Calculated properties

Within PBEsol, Cd4BeTe5 (space group Imm2, No. 44) (remark: doubtful) is found to have a low-frequency dielectric constant of 11.5.
Within r²SCAN, Y2ScRu (space group Imm2, No. 44) is found to have an electron occupation of the 4d subshell per yttrium atom of 2.1, a DOS-weighted average of E − E_F over occupied Y 4d states of -1.45 eV, an electron occupation of the 3d subshell per scandium atom of 1.8, a DOS-weighted average of E − E_F over occupied Sc 3d states of -1.32 eV, an electron occupation of the 4d subshell per ruthenium atom of 7.5 and a DOS-weighted average of E − E_F over occupied Ru 4d states of -1.92 eV.
LiAgPd2F6 (space group R3) was studied in r²SCAN, where its Curie point T_c equals 379 K, its mean-field estimate of the ordering temperature equals 599 K, its θ_CW equals -632 K and its magnon bandwidth equals 155 meV.
C9H9ClCuN5 (space group P-1, No. 2) was studied in r2SCAN+rVV10, where its second-order elastic constant C44 equals 31.6 GPa, its second-order elastic constant C55 equals 9.8 GPa, its second-order elastic constant C66 equals 5.8 GPa, its second-order elastic constant C14 equals -6.7 GPa, its second-order elastic constant C15 equals -0.2 GPa and its second-order elastic constant C16 equals 1.3 GPa.
Mg2Pt9Zn (space group P4/mmm, No. 123) was studied in r²SCAN, where its optical dielectric constant (real part, 633 nm) equals -7.3 and its ε″(633 nm) equals 24.
Rb(O2)4 (space group C2/m) was studied in HSE06, where its largest sphere-integrated O moment magnitude equals 0.54 μB.
Ca4BiAsI2 (space group P2/m) was studied in r2SCAN+rVV10 shifted to the HSE06 gap, where its refractive index at 10° from [001] at a wavelength of 589 nm equals 2.81, its index of refraction for b-polarized light (589 nm) equals 2.93 and its refractive index at 589 nm nearly normal to the bc plane equals 3.00.
Within HSE06, Au2TeSe (space group Cm, No. 8) is found to have a computed E_g^SOC of 0.00 eV.
A F dopant on an O site (F_O) in Hf3SnO8 (space group P2, No. 3) (site 2e at 0.28 0.21 0.82) was studied in r2SCAN with HSE06 band edges, where its luminescence band width at room temperature for capture of a hole by the defect with charge -1 equals 0.72 eV.
Within r2SCAN+rVV10, In2(SO4)3·5H2O (space group P-1, No. 2) is found to have a mean net atomic charge of In from Bader analysis of 2.15 e, a mean net atomic charge of H from Bader analysis of 0.66 e, a mean net atomic charge of S from Bader analysis of 4.10 e and a mean net atomic charge of O from Bader analysis of -1.37 e.
Within r2SCAN+rVV10, Ag3InCl8 (space group C2/m, No. 12) is found to have an energy cost of exfoliation per unit area (ΔE_exf) of 13.4 meV/Å^2, an energy per atom required to isolate a layer from the bulk of 57 meV atom⁻¹, a N(E_F) of the monolayer of 0.55 per eV per atom, a monolayer work function of 6.95 eV and a net magnetic moment of the monolayer of 0.80 μB per formula unit.
Bi2CuSbS5 (space group Cmc21, No. 36) was studied in r²SCAN, where its electron DOS mass m_de equals 0.69 m0, its effective density of states in the conduction band at room temperature equals 1.4e+19 per cm³, its spacing of the two lowest CBs equals 0.25 eV, its hole mass equals 1.4 m0, its density of states effective mass of holes equals 2.3 m0 and its effective density of states in the valence band at room temperature equals 8.9e+19 per cm³.
Within r²SCAN, Mg3CuSn (space group Pmma) is found to have a second-order elastic constant C11 of 84.2 GPa, a second-order elastic constant C12 of 29.8 GPa, a second-order elastic constant C13 of 30.1 GPa, a second-order elastic constant C22 of 107 GPa, a second-order elastic constant C23 of 36.5 GPa and a second-order elastic constant C33 of 78.0 GPa.
Within TM, C3H9ClSn (space group P21/m, No. 11) (at 1 GPa) is found to have an electron band mass of 0.58 m0.
Within r2SCAN+U+rVV10, FrTiBr3 (space group C2/m, No. 12) is found to have a second-order elastic constant C44 of 4.9 GPa, a second-order elastic constant C55 of 5.0 GPa, a second-order elastic constant C66 of 10.6 GPa, a second-order elastic constant C15 of -0.2 GPa, a second-order elastic constant C25 of 0.1 GPa and a second-order elastic constant C35 of 0.4 GPa.
The (110) facet of inverse spinel NiGa2O4 (space group P4122, No. 91) (top layer half a layer of Ga, then NiGaO4) was studied in r2SCAN+U, where its energy of occupied surface states above the valence band maximum equals 0.66 eV and its directionally averaged tensile surface stress equals -0.1 N/m.